First-principles data

## monoclinic CuCo₆ (C2/m)
r2SCAN meta-GGA results
remark: another spin order may be lower
net magnetic moment: 11.02 μB per formula unit

## monoclinic ZnNiSr (C2/m)
r2SCAN meta-GGA results
net magnetic moment: 0.00 μB per formula unit

## orthorhombic FeCu₅ (Cmmm)
r²SCAN+rVV10 results
remark: another spin order may be lower
net magnetic moment: 3.07 μB per formula unit

## orthorhombic Cu₂NiCo (Pmmm)
DFT (PBEsol) results
remark: another spin order may be lower
net magnetic moment: 2.04 μB per formula unit